Calculated properties

Within r2SCAN, harmonic, CrB-type ThPt is found to have a band-edge frequency ratio f_upper/f_lower of the first phononic bandgap calculated with r2SCAN (1 if no gap exists) of 1, a zero-point energy E_ZP from r2SCAN phonons of 15.9 meV per atom and a r²SCAN-calculated S_vib at 298 K of 97.0 J/(mol K).

Within r2SCAN+rVV10, harmonic, rhombohedral HoZnAsO (R-3m) is found to have a band-edge frequency ratio f_upper/f_lower of the first phononic bandgap calculated with r2SCAN (1 if no gap exists) of 1.06, a zero-point energy E_ZP from r2SCAN phonons of 39.1 meV per atom and a r²SCAN-calculated S_vib at 298 K of 122.0 J/(mol K).

Within r2SCAN, harmonic, tetragonal Nb3Si (I-4) is found to have a band-edge frequency ratio f_upper/f_lower of the first phononic bandgap calculated with r2SCAN (1 if no gap exists) of 1.4, a zero-point energy E_ZP from r2SCAN phonons of 39.1 meV per atom and a r²SCAN-calculated S_vib at 298 K of 114.8 J/(mol K).

Within r2SCAN, harmonic, orthorhombic ScPtZn (Cmcm) is found to have a band-edge frequency ratio f_upper/f_lower of the first phononic bandgap calculated with r2SCAN (1 if no gap exists) of 1.14, a zero-point energy E_ZP from r2SCAN phonons of 27.8 meV per atom and a r²SCAN-calculated S_vib at 298 K of 108.3 J/(mol K).

cubic zinc gallium sulfide (ZnGa2S4) (Fd-3m) was studied in r2SCAN, harmonic, where its band-edge frequency ratio f_upper/f_lower of the first phononic bandgap calculated with r2SCAN (1 if no gap exists) equals 1.02, its zero-point energy E_ZP from r2SCAN phonons equals 40.0 meV per atom and its r²SCAN-calculated S_vib at 298 K equals 198.1 J/(mol K).

orthorhombic Ag3AsSe4 (Pmn21) was studied in r2SCAN, harmonic, where its band-edge frequency ratio f_upper/f_lower of the first phononic bandgap calculated with r2SCAN (1 if no gap exists) equals 1.06, its zero-point energy E_ZP from r2SCAN phonons equals 22.0 meV per atom and its r²SCAN-calculated S_vib at 298 K equals 366.4 J/(mol K).

Within r2SCAN, harmonic, NaTaO3 (R3c) is found to have a band-edge frequency ratio f_upper/f_lower of the first phononic bandgap calculated with r2SCAN (1 if no gap exists) of 1.17, a zero-point energy E_ZP from r2SCAN phonons of 60.8 meV per atom and a r²SCAN-calculated S_vib at 298 K of 110.5 J/(mol K).

As measured, NbC (Fm-3m) has a standard entropy of 37.26 J/(mol K) (298 K). cubic columbium carbide (NbC) was studied in r2SCAN, harmonic, where its band-edge frequency ratio f_upper/f_lower of the first phononic bandgap calculated with r2SCAN (1 if no gap exists) equals 2.17, its zero-point energy E_ZP from r2SCAN phonons equals 69.8 meV per atom and its r²SCAN-calculated S_vib at 298 K equals 36.4 J/(mol K).

Within r2SCAN, harmonic, orthorhombic K2PdTe2 (Immm) is found to have a band-edge frequency ratio f_upper/f_lower of the first phononic bandgap calculated with r2SCAN (1 if no gap exists) of 1.19, a zero-point energy E_ZP from r2SCAN phonons of 19.3 meV per atom and a r²SCAN-calculated S_vib at 298 K of 225.5 J/(mol K).

Experiment gives SiC (phase not stated) a standard entropy of 16.6 J/(mol K) (298 K). Within r2SCAN, harmonic, 27R-carborundum (SiC) is found to have a band-edge frequency ratio f_upper/f_lower of the first phononic bandgap calculated with r2SCAN (1 if no gap exists) of 1.17, a zero-point energy E_ZP from r2SCAN phonons of 112.0 meV per atom and a r²SCAN-calculated S_vib at 298 K of 16.2 J/(mol K).

Within r2SCAN, harmonic, CsPt (P63/mmc) is found to have a band-edge frequency ratio f_upper/f_lower of the first phononic bandgap calculated with r2SCAN (1 if no gap exists) of 1, a zero-point energy E_ZP from r2SCAN phonons of 12.7 meV per atom and a r²SCAN-calculated S_vib at 298 K of 116.2 J/(mol K).

Within r2SCAN, harmonic, spinel zinc indate (ZnIn2O4) (Fd-3m) is found to have a band-edge frequency ratio f_upper/f_lower of the first phononic bandgap calculated with r2SCAN (1 if no gap exists) of 1.1, a zero-point energy E_ZP from r2SCAN phonons of 59.6 meV per atom and a r²SCAN-calculated S_vib at 298 K of 146.3 J/(mol K).

Within r2SCAN, harmonic, cubic BaSnO3 (Pm-3m) is found to have a band-edge frequency ratio f_upper/f_lower of the first phononic bandgap calculated with r2SCAN (1 if no gap exists) of 1.12, a zero-point energy E_ZP from r2SCAN phonons of 54.2 meV per atom, a r²SCAN-calculated S_vib at 298 K of 120.0 J/(mol K) and a frequency of the octahedral tilting phonon from r2SCAN (imaginary values given as negative) of 77 cm-1.

Within r2SCAN+rVV10, harmonic, orthorhombic LaRhS3 (Pnma) (element: Rh) is found to have a band-edge frequency ratio f_upper/f_lower of the first phononic bandgap calculated with r2SCAN (1 if no gap exists) of 1, a zero-point energy E_ZP from r2SCAN phonons of 40.4 meV per atom, a r²SCAN-calculated S_vib at 298 K of 138.5 J/(mol K), a mean vibration frequency of rhodium atoms with the r²SCAN meta-GGA of 186 cm-1, a r²SCAN average force constant of rhodium of 246 N/m and a single-axis r.m.s. atomic displacement √⟨u²⟩ of Rh at T = 0 K (r2SCAN meta-GGA) of 0.0329 Å.

tetragonal lithium calcium germanate (Li2CaGeO4) (I-42m) was studied in r2SCAN, harmonic, where its band-edge frequency ratio f_upper/f_lower of the first phononic bandgap calculated with r2SCAN (1 if no gap exists) equals 1.21, its zero-point energy E_ZP from r2SCAN phonons equals 73.3 meV per atom and its r²SCAN-calculated S_vib at 298 K equals 133.6 J/(mol K).

Within r2SCAN, harmonic, Sr3BN3 (P4/mmm) is found to have a band-edge frequency ratio f_upper/f_lower of the first phononic bandgap calculated with r2SCAN (1 if no gap exists) of 1.09, a zero-point energy E_ZP from r2SCAN phonons of 64.5 meV per atom and a r²SCAN-calculated S_vib at 298 K of 177.1 J/(mol K).

Within r2SCAN, harmonic, tetragonal Ti2Cd (I4/mmm) is found to have a band-edge frequency ratio f_upper/f_lower of the first phononic bandgap calculated with r2SCAN (1 if no gap exists) of 1, a zero-point energy E_ZP from r2SCAN phonons of 33.4 meV per atom and a r²SCAN-calculated S_vib at 298 K of 94.5 J/(mol K).

monoclinic Ag2HgSe2 (P21/c) was studied in r2SCAN, harmonic, where its band-edge frequency ratio f_upper/f_lower of the first phononic bandgap calculated with r2SCAN (1 if no gap exists) equals 1.12, its zero-point energy E_ZP from r2SCAN phonons equals 17.7 meV per atom and its r²SCAN-calculated S_vib at 298 K equals 256.5 J/(mol K).

Within r2SCAN, harmonic, Fe2P-type Pd2Ge is found to have a band-edge frequency ratio f_upper/f_lower of the first phononic bandgap calculated with r2SCAN (1 if no gap exists) of 1.1, a zero-point energy E_ZP from r2SCAN phonons of 25.9 meV per atom and a r²SCAN-calculated S_vib at 298 K of 114.9 J/(mol K).

orthorhombic PbTi2O5 (Pmmn) was studied in r2SCAN, harmonic, where its band-edge frequency ratio f_upper/f_lower of the first phononic bandgap calculated with r2SCAN (1 if no gap exists) equals 1.12, its zero-point energy E_ZP from r2SCAN phonons equals 65.2 meV per atom and its r²SCAN-calculated S_vib at 298 K equals 177.6 J/(mol K).

hexagonal MgWN2 (P63/mmc) was studied in r2SCAN+rVV10, harmonic, where its band-edge frequency ratio f_upper/f_lower of the first phononic bandgap calculated with r2SCAN (1 if no gap exists) equals 1.21, its zero-point energy E_ZP from r2SCAN phonons equals 83.6 meV per atom and its r²SCAN-calculated S_vib at 298 K equals 53.6 J/(mol K).

Within r2SCAN, harmonic, tetragonal Li2LuYFe2H12 (I-42d) (element: Li) is found to have a band-edge frequency ratio f_upper/f_lower of the first phononic bandgap calculated with r2SCAN (1 if no gap exists) of 1.12, a zero-point energy E_ZP from r2SCAN phonons of 156.6 meV per atom, a r²SCAN-calculated S_vib at 298 K of 198 J/(mol K), a mean vibration frequency of lithium atoms with the r²SCAN meta-GGA of 267 cm-1, a r²SCAN average force constant of lithium of 30 N/m and a single-axis r.m.s. atomic displacement √⟨u²⟩ of Li at T = 0 K (r2SCAN meta-GGA) of 0.0983 Å.

tetragonal Ag4Cd3Al (P4/mmm) was studied in r2SCAN, harmonic, where its band-edge frequency ratio f_upper/f_lower of the first phononic bandgap calculated with r2SCAN (1 if no gap exists) equals 1.29, its zero-point energy E_ZP from r2SCAN phonons equals 20.1 meV per atom and its r²SCAN-calculated S_vib at 298 K equals 357.6 J/(mol K).

Within r2SCAN, harmonic, rhombohedral Fe6CoGe (R-3m) is found to have a band-edge frequency ratio f_upper/f_lower of the first phononic bandgap calculated with r2SCAN (1 if no gap exists) of 1, a zero-point energy E_ZP from r2SCAN phonons of 40.3 meV per atom and a r²SCAN-calculated S_vib at 298 K of 210.4 J/(mol K).

orthorhombic HfRuB2 (Pnma) was studied in r2SCAN, harmonic, where its band-edge frequency ratio f_upper/f_lower of the first phononic bandgap calculated with r2SCAN (1 if no gap exists) equals 1.65, its zero-point energy E_ZP from r2SCAN phonons equals 70.9 meV per atom and its r²SCAN-calculated S_vib at 298 K equals 79.2 J/(mol K).

In the lab, NaNbO3 (rhombic, Pbcm) shows a standard entropy of 117 J/(mol K) (298 K). Within r2SCAN, harmonic, ilmenite-type NaNbO3 (R-3) is found to have a band-edge frequency ratio f_upper/f_lower of the first phononic bandgap calculated with r2SCAN (1 if no gap exists) of 1, a zero-point energy E_ZP from r2SCAN phonons of 66.2 meV per atom and a r²SCAN-calculated S_vib at 298 K of 98.5 J/(mol K).

Within r2SCAN, harmonic, monoclinic SnOF2 (C2/c) (element: Sn) is found to have a band-edge frequency ratio f_upper/f_lower of the first phononic bandgap calculated with r2SCAN (1 if no gap exists) of 1.44, a zero-point energy E_ZP from r2SCAN phonons of 58.8 meV per atom, a r²SCAN-calculated S_vib at 298 K of 90.0 J/(mol K), a mean vibration frequency of tin atoms with the r²SCAN meta-GGA of 212 cm-1, a r²SCAN average force constant of tin of 478 N/m and a single-axis r.m.s. atomic displacement √⟨u²⟩ of Sn at T = 0 K (r2SCAN meta-GGA) of 0.0325 Å.

Cd6InSb4I3 (R3) was studied in r2SCAN+rVV10, harmonic, where its band-edge frequency ratio f_upper/f_lower of the first phononic bandgap calculated with r2SCAN (1 if no gap exists) equals 1.09, its zero-point energy E_ZP from r2SCAN phonons equals 17.5 meV per atom and its r²SCAN-calculated S_vib at 298 K equals 708 J/(mol K).

rhombohedral Eu2Cu3Ag6In8 (R-3m) was studied in r2SCAN, harmonic, where its band-edge frequency ratio f_upper/f_lower of the first phononic bandgap calculated with r2SCAN (1 if no gap exists) equals 1, its zero-point energy E_ZP from r2SCAN phonons equals 18.4 meV per atom and its r²SCAN-calculated S_vib at 298 K equals 864 J/(mol K).

Within r2SCAN+rVV10, harmonic, rhombohedral ZnTi4Se8I (R3m) is found to have a band-edge frequency ratio f_upper/f_lower of the first phononic bandgap calculated with r2SCAN (1 if no gap exists) of 1, a zero-point energy E_ZP from r2SCAN phonons of 27.9 meV per atom and a r²SCAN-calculated S_vib at 298 K of 536 J/(mol K).

Within r2SCAN, harmonic, rhombohedral trizinc tellurate (Zn3TeO6) (R3) is found to have a band-edge frequency ratio f_upper/f_lower of the first phononic bandgap calculated with r2SCAN (1 if no gap exists) of 1.06, a zero-point energy E_ZP from r2SCAN phonons of 64.8 meV per atom and a r²SCAN-calculated S_vib at 298 K of 202 J/(mol K).

SrZn2As2 (P-3m1) was studied in r2SCAN, harmonic, where its band-edge frequency ratio f_upper/f_lower of the first phononic bandgap calculated with r2SCAN (1 if no gap exists) equals 1, its zero-point energy E_ZP from r2SCAN phonons equals 25.6 meV per atom and its r²SCAN-calculated S_vib at 298 K equals 187.5 J/(mol K).